Simulation summary

Os(0001) in contact with V-terminated SrVO3(001)
functional: r2SCAN+rVV10
work of separation: 1.85 J/m²
work of adhesion (at most twice the metal's surface energy): 1.85 J/m²
contact angle: 119 degrees
spacing: 2.08 Å